C8H16CdCl4N6 (P-1) | r2SCAN+rVV10 | calculated bandgap 3.8 eV